[r2SCAN] TaNbZn (Cmme, orthorhombic): hyperbolic bandwidth = 0.00 eV, mean imaginary part of the interband dielectric function from 800 to 2500 nm = 54
[HSE06] Ba3CuPtO6 (C2/c, monoclinic): theoretical energy band gap = 3.22 eV
[r2SCAN] ScCuAu (I4mm, tetragonal): volume-normalized absorption cross section of a small nanosphere in water (400–700 nm) = 15 μm²/μm³, volume-normalized absorption cross section of a small nanosphere in water (700–1350 nm) = 6.7 μm²/μm³
[HSE06] Pt2NiPdTe8 (P-1) (remark: doubtful: it includes the strain energy of another functional's geometry): ΔE_f = -0.41 eV/atom
[r2SCAN] La3Sc7Pt4 (C2/m): average atomic basin volume of lanthanum from Bader analysis = 25.7 Å^3, average atomic basin volume of scandium from Bader analysis = 15.0 Å^3, average atomic basin volume of platinum from Bader analysis = 36.9 Å^3
[r2SCAN+U] Ba3Fe2RhO9 (P63mc): occupation n_2p per O atom = 5.1, centre of gravity of the occupied O 2p states with respect to the top of the valence band = -2.30 eV
[r2SCAN+rVV10] GdIrCl6 (C2, monoclinic): total magnetic moment per atom = 0.88 μ_B/atom
[r2SCAN] Co5PdS8 (F-43m, cubic): logarithmic volume derivative of the magnetic moment = 2.81
[r2SCAN+rVV10] Na2ReCl6 (R-3, rhombohedral): bulk modulus K = 16 GPa
[r2SCAN+rVV10] hexagonal Dy(0001)/body-centered cubic Mo(110): separation work = 3.56 J/m2, shortest interfacial contact distance = 2.77 Å, contact potential difference (CPD) = -1.32 eV
[r2SCAN] LaMg2Ni9 (10-14) surface (R-3m, rhombohedral): vacuum work function = 3.90 eV
[HSE06 + spin-orbit coupling] Li2In2GeS6 (Cc, monoclinic), hole transport: thermopower at 600 K for a doping level of 1e+18 cm⁻³ = 683 μV/K, thermopower at 600 K for a doping level of 1e+19 cm⁻³ = 486 μV/K, thermopower at 600 K for a doping level of 1e+20 cm⁻³ = 295 μV/K, thermopower at 600 K for a doping level of 1e+21 cm⁻³ = 135 μV/K